Task: estimate the DFT (PBE) result for Fe3Co in Cmmm.
Answer: unit cell volume 92.01 Å³ and number of formula units Z 2

Task: estimate the DFT (PBEsol) result for Tl₅Ir₂ in C2/c.
Answer: volume of the unit cell 638.8 Å³ and number of formula units Z 4